Calculated properties

We ran DFT-r2SCAN on La2Ni3PtGe4 (P-4m2) and found that its log moment slope with log volume is 1.35 and its hydrostatic bulk modulus is 124 GPa. We ran r2SCAN+SOC on holes in CsBrF6 (R-3) (remark: The holes are so heavy that they may hop rather than move in bands, which the calculation assumes) and found that its Seebeck coefficient at 300 K (doping 1e+18 per cm³) is 806 μV/K, its Seebeck coefficient at 300 K (doping 1e+19 per cm³) is 608 μV/K, its Seebeck coefficient at 300 K (doping 1e+20 per cm³) is 409 μV/K and its Seebeck coefficient at 300 K (doping 1e+21 per cm³) is 211 μV/K. When chromium germanium tritelluride (R-3) is calculated with r2SCAN+rVV10 shifted to the HSE06 gap, the refractive index at long wavelengths is 3.53, the electronic permittivity is 12.5, the refractive index at 589 nm is 4.17, the birefringence at long wavelengths is 0.531, the birefringence at 589 nm is 0.844 and the onset of direct absorption at 1 per μm is 1.35 eV. We ran DFT-r2SCAN on KUCuS3 (Cmcm) (+1.5% uniaxial strain along [001]) and found that its magnetic moment is 0.33 μB/atom. We ran DFT-r2SCAN on Sc11Nb3O24 (P1) (remark: without LO-TO splitting) and found that its highest zone-center phonon is 807 cm-1. When ditantalum boride (R3m) is calculated with DFT-PBEsol, the density of states within about 0.2 eV of the Fermi level is 0.616 states/eV per atom, the Drude plasma energy (mean over directions) is 3.801 eV, the Drude plasma energy (in the basal plane) is 4.530 eV, the Drude plasma energy (along c) is 1.514 eV, the resistivity times mean free path, ρλ (mean over directions) is 13.55 10⁻¹⁶ Ω m² and the resistivity times mean free path, ρλ (in the basal plane) is 9.775 10⁻¹⁶ Ω m². When Al_i in a-HfSiO4 (mean over sites) is calculated with DFT-HSE06 (remark: this method missed its lab check; a learned potential made the glass), the vertical level above valence band (charge +2 to +3) is 1.56 eV, the vertical level below conduction band (charge +2 to +3) is 4.37 eV, the vertical level above valence band (charge +1 to +2) is 0.95 eV and the vertical level below conduction band (charge +1 to +2) is 4.99 eV. When BaAu2SnTe4 (I222) is calculated with MACE-MPA-0 (machine-learned potential), the formation energy is -0.58 eV/atom. We ran DFT-r2SCAN on Y2MgAu3Ga4 (P-4m2) and found that its absorption of a small sphere in water (400 to 700 nm) is 18 μm²/μm³ and its absorption of a small sphere in water (700 to 1350 nm) is 7.1 μm²/μm³. When a-Si18.8B17.4O63.8 is calculated with r2SCAN+rVV10 (remark: a learned potential made the glass; the cells have voids), the electronic dielectric constant is 2.11 and the static dielectric constant is 3.48. When a (0001)-oriented surface of tricalcium tellurate (P-31c) is calculated with DFT-r2SCAN, the surface semilocal ionisation energy is 5.47 eV and the surface semilocal electron affinity is 1.51 eV. When Rb2MgSe2 (Ibam) is calculated with r2SCAN+rVV10 shifted to the HSE06 gap, the onset of direct absorption at 1 per μm is 3.64 eV, the computed onset above band gap is 0.40 eV, the onset of direct absorption at 10 per μm is 4.47 eV, the direct absorption at 589 nm is 0.00 per μm and the efficiency of an ideal solar cell 0.5 μm thick by direct absorption is 0.7 %. When a film of trigonal CaCd2As2 (0001) on orthorhombic MgB4 (100) is calculated with r2SCAN+rVV10, the work of separation is 1.15 J/m² and the shortest distance across is 2.63 Å. We ran r2SCAN with HSE06 band edges on interstitial S in Sr(SCN)2 (C2/c) and found that its emission width at 300 K (hole capture at charge -1) is 0.74 eV. When AgIrF5 (C2/c) is calculated with DFT-r2SCAN, the magnetic moment is 0.00 μB/atom. When AgW(PO4)2 (C2/m) is calculated with r2SCAN+U, the mean spins with what they induce (W) is 1 μB. We ran DFT-HSE06 on Au6GeBi2 (P-3m1) and found that its computed band gap is 0.00 eV. When niobia (P-1) is calculated with rev-vdW-DF2, the hole mass (harmonic mean over directions) is 2.741 m_e. We ran DFT-r2SCAN on ZrTi3C2 (P-3m1) and found that its electrons per atom (filled shells, Zr 4d) is 3.0, its band centre from the Fermi level (filled shells, Zr 4d) is -2.16 eV, its electrons per atom (filled shells, Ti 3d) is 2.8, its band centre from the Fermi level (filled shells, Ti 3d) is -1.88 eV, its electrons per atom (filled shells, C 2p) is 3.4 and its band centre from the Fermi level (filled shells, C 2p) is -3.34 eV. When La3In7 (Cmmm) is calculated with DFT-r2SCAN, the unscreened plasma energy of free electrons is 3.24 eV, the least unscreened plasma energy over polarisations is 2.83 eV, the lowest plasmon is 11.75 eV, the plasmonic quality −ε1/ε2 at 633 nm is 0.62, the sunlight absorbed by an opaque piece is 31 % and the daylight through a 10 nm film is 21 %. We ran HSEsol on CoAu2Ga2 (P3m1) and found that its computed band gap is 0.00 eV. When Cu9SbAs2S12 (I-42m) is calculated with r2SCAN+SOC (remark: The undoped crystal's own electrons and holes change the coefficient by 10 μV/K or more up to 10²⁰ per cm³ at 300 K, up to 10²⁰ at 600 K and up to 10²¹ at 900 K, and the second set's often at heavier doping and lower temperature too. Those values hang on the overlap, and on giving electrons and holes the same relaxation time. r2SCAN can close a real gap. HSE06 gives these bands a gap of 0.62 eV), the undoped conductivity over relaxation time (a, 300 K) is 6.5 ×10¹⁸ per Ω m s, the undoped conductivity over relaxation time (a, 600 K) is 12 ×10¹⁸ per Ω m s, the undoped conductivity over relaxation time (a, 900 K) is 18 ×10¹⁸ per Ω m s, the undoped conductivity over relaxation time (c, 300 K) is 3.9 ×10¹⁸ per Ω m s, the undoped conductivity over relaxation time (c, 600 K) is 6.2 ×10¹⁸ per Ω m s and the undoped conductivity over relaxation time (c, 900 K) is 8.6 ×10¹⁸ per Ω m s. When MnSbS2Br (C2/m) (at 300 K) is calculated with r2SCAN+rVV10, the median speed (heat carriers along the best direction) is 1.6 km/s and the median lifetime (heat carriers along the best direction) is 4.8 ps. When SrTiV2O8 (C2/m) is calculated with DFT-r2SCAN, the nearest neighbours (V–O) is 1.65 Å, the nearest neighbours (Ti–O) is 1.92 Å and the nearest neighbours (Sr–O) is 2.56 Å.